Calculated properties

Within r2SCAN and r2SCAN+rVV10, Cu2GaAlTe4 in I-4 (remark: signs depend on the cell's orientation) is found to have an electrons' part of the Pockels coefficient (r41) of -4.18 pm/V, an electrons' part of the Pockels coefficient (r63) of -4.17 pm/V, an electrons' part of the Pockels coefficient (r51) of 0.06 pm/V and an electrons' part of the Pockels coefficient (r13) of 0.06 pm/V.
Within r2SCAN, chalcopyrite copper thiogallate in I-42d, tetragonal (remark: signs depend on the cell's orientation) is found to have an electrons' part of the Pockels coefficient (r41) of -1.05 pm/V and an electrons' part of the Pockels coefficient (r63) of -1.04 pm/V.
Ca2BiO2(AsO4) in Cmc21, orthorhombic was studied in r2SCAN (remark: signs depend on the cell's orientation), where its electrons' part of the Pockels coefficient (r13) equals 0.26 pm/V, its electrons' part of the Pockels coefficient (r23) equals 0.12 pm/V, its electrons' part of the Pockels coefficient (r51) equals 0.22 pm/V, its electrons' part of the Pockels coefficient (r33) equals -0.23 pm/V and its electrons' part of the Pockels coefficient (r42) equals 0.10 pm/V.
Within r2SCAN, Pb3ZrTi2O9 (lead zirconium titanium oxide) in Cm, monoclinic (remark: signs depend on the cell's orientation) is found to have an electrons' part of the Pockels coefficient (r13) of -1.06 pm/V, an electrons' part of the Pockels coefficient (r62) of 1.36 pm/V, an electrons' part of the Pockels coefficient (r33) of 1.38 pm/V, an electrons' part of the Pockels coefficient (r11) of 1.32 pm/V, an electrons' part of the Pockels coefficient (r53) of 0.22 pm/V and an electrons' part of the Pockels coefficient (r42) of 0.91 pm/V.
Within r2SCAN and r2SCAN+rVV10, MoP2O8 in P21212 (remark: signs depend on the cell's orientation) is found to have an electrons' part of the Pockels coefficient (r52) of -0.43 pm/V, an electrons' part of the Pockels coefficient (r41) of -0.40 pm/V and an electrons' part of the Pockels coefficient (r63) of -0.39 pm/V.
ZnSc2GeO6 in R3, rhombohedral was studied in r2SCAN (remark: signs depend on the cell's orientation), where its electrons' part of the Pockels coefficient (r13) equals -0.46 pm/V, its electrons' part of the Pockels coefficient (r51) equals -0.49 pm/V, its electrons' part of the Pockels coefficient (r22) equals -0.03 pm/V, its electrons' part of the Pockels coefficient (r11) equals -0.30 pm/V, its electrons' part of the Pockels coefficient (r33) equals 0.56 pm/V and its electrons' part of the Pockels coefficient (r41) equals 0.00 pm/V.
Within r2SCAN, SrGeO3 (strontium metagermanate) in P212121, orthorhombic (remark: signs depend on the cell's orientation) is found to have an electrons' part of the Pockels coefficient (r63) of 0.16 pm/V, an electrons' part of the Pockels coefficient (r52) of 0.17 pm/V and an electrons' part of the Pockels coefficient (r41) of 0.17 pm/V.
Within r2SCAN, CsLi(NH2)2 in P6222 (remark: signs depend on the cell's orientation) is found to have an electrons' part of the Pockels coefficient (r41) of 0.00 pm/V.
cubic cadmium(II) selenide in F-43m, cubic was studied in r2SCAN and r2SCAN+rVV10 (remark: signs depend on the cell's orientation), where its electrons' part of the Pockels coefficient (r41) equals -3.27 pm/V.
MgInGaTe4 (magnesium indium gallium telluride) in I-4, tetragonal was studied in r2SCAN and r2SCAN+rVV10 (remark: signs depend on the cell's orientation), where its electrons' part of the Pockels coefficient (r63) equals -4.90 pm/V, its electrons' part of the Pockels coefficient (r41) equals -4.79 pm/V, its electrons' part of the Pockels coefficient (r51) equals 1.41 pm/V and its electrons' part of the Pockels coefficient (r13) equals 1.44 pm/V.
Ca4Mg4Fe3H22 (calcium magnesium iron hydride) in P-43m, cubic was studied in r2SCAN (remark: signs depend on the cell's orientation), where its electrons' part of the Pockels coefficient (r41) equals 0.79 pm/V.
half-Heusler zirconium nickel stannide in F-43m, cubic was studied in r2SCAN (remark: signs depend on the cell's orientation), where its electrons' part of the Pockels coefficient (r41) equals 1.99 pm/V.
Within r2SCAN, ordered Ga0.5Al0.5P in P-4m2, tetragonal (remark: signs depend on the cell's orientation) is found to have an electrons' part of the Pockels coefficient (r13) of 1.63 pm/V and an electrons' part of the Pockels coefficient (r51) of 1.63 pm/V.
Within r2SCAN, Y2Cu2O2SeS in P4mm, tetragonal (remark: signs depend on the cell's orientation) is found to have an electrons' part of the Pockels coefficient (r51) of 0.06 pm/V, an electrons' part of the Pockels coefficient (r33) of 0.13 pm/V and an electrons' part of the Pockels coefficient (r13) of 0.05 pm/V.
La4Cu4O4Se3S in P4mm, tetragonal was studied in r2SCAN (remark: signs depend on the cell's orientation), where its electrons' part of the Pockels coefficient (r51) equals -0.05 pm/V, its electrons' part of the Pockels coefficient (r33) equals -0.05 pm/V and its electrons' part of the Pockels coefficient (r13) equals -0.04 pm/V.
Within r2SCAN, Ga2Se2S in Cc, monoclinic (remark: signs depend on the cell's orientation) is found to have an electrons' part of the Pockels coefficient (r33) of 3.73 pm/V, an electrons' part of the Pockels coefficient (r13) of -1.29 pm/V, an electrons' part of the Pockels coefficient (r51) of -1.22 pm/V, an electrons' part of the Pockels coefficient (r23) of -1.00 pm/V, an electrons' part of the Pockels coefficient (r42) of -0.96 pm/V and an electrons' part of the Pockels coefficient (r11) of 0.20 pm/V.
GaAl(PO4)2 in C2, monoclinic was studied in r2SCAN (remark: signs depend on the cell's orientation), where its electrons' part of the Pockels coefficient (r61) equals 0.29 pm/V, its electrons' part of the Pockels coefficient (r32) equals -0.13 pm/V, its electrons' part of the Pockels coefficient (r63) equals 0.19 pm/V, its electrons' part of the Pockels coefficient (r12) equals 0.29 pm/V, its electrons' part of the Pockels coefficient (r41) equals 0.19 pm/V and its electrons' part of the Pockels coefficient (r43) equals -0.13 pm/V.
Within r2SCAN and r2SCAN+rVV10, Tl3AsSe3 in R3m (remark: signs depend on the cell's orientation) is found to have an electrons' part of the Pockels coefficient (r51) of 2.45 pm/V, an electrons' part of the Pockels coefficient (r33) of 1.98 pm/V, an electrons' part of the Pockels coefficient (r13) of 2.14 pm/V and an electrons' part of the Pockels coefficient (r22) of 0.64 pm/V.
Within r2SCAN, Li3AlSiO5 in Pna21, orthorhombic (remark: signs depend on the cell's orientation) is found to have an electrons' part of the Pockels coefficient (r33) of 0.49 pm/V, an electrons' part of the Pockels coefficient (r42) of -0.13 pm/V, an electrons' part of the Pockels coefficient (r23) of -0.13 pm/V, an electrons' part of the Pockels coefficient (r51) of -0.04 pm/V and an electrons' part of the Pockels coefficient (r13) of -0.04 pm/V.
Within r2SCAN and r2SCAN+rVV10, W2MoS6 (tungsten molybdenum sulfide) in P3m1, trigonal (remark: signs depend on the cell's orientation) is found to have an electrons' part of the Pockels coefficient (r51) of 0.05 pm/V, an electrons' part of the Pockels coefficient (r22) of 0.00 pm/V, an electrons' part of the Pockels coefficient (r33) of -0.01 pm/V and an electrons' part of the Pockels coefficient (r13) of 0.02 pm/V.
Within r2SCAN and r2SCAN+rVV10, SrCaP2 in P-62m (remark: signs depend on the cell's orientation) is found to have an electrons' part of the Pockels coefficient (r11) of -0.38 pm/V.
Within r2SCAN, wurtzite-stannite Cu2CdSiS4 (remark: signs depend on the cell's orientation) is found to have an electrons' part of the Pockels coefficient (r33) of -0.55 pm/V, an electrons' part of the Pockels coefficient (r51) of 0.01 pm/V, an electrons' part of the Pockels coefficient (r23) of -0.06 pm/V, an electrons' part of the Pockels coefficient (r42) of -0.05 pm/V and an electrons' part of the Pockels coefficient (r13) of 0.01 pm/V.
Within r2SCAN and r2SCAN+rVV10, ordered SiTe0.5Se1.5 in Cm, monoclinic (remark: signs depend on the cell's orientation) is found to have an electrons' part of the Pockels coefficient (r11) of -0.78 pm/V, an electrons' part of the Pockels coefficient (r33) of -0.66 pm/V, an electrons' part of the Pockels coefficient (r51) of -0.01 pm/V, an electrons' part of the Pockels coefficient (r23) of -0.21 pm/V, an electrons' part of the Pockels coefficient (r53) of -0.29 pm/V and an electrons' part of the Pockels coefficient (r31) of -0.31 pm/V.
Within r2SCAN, MgZnF4 in Pnc2 (remark: signs depend on the cell's orientation) is found to have an electrons' part of the Pockels coefficient (r23) of -0.06 pm/V, an electrons' part of the Pockels coefficient (r51) of 0.04 pm/V, an electrons' part of the Pockels coefficient (r42) of -0.06 pm/V, an electrons' part of the Pockels coefficient (r13) of 0.04 pm/V and an electrons' part of the Pockels coefficient (r33) of 0.08 pm/V.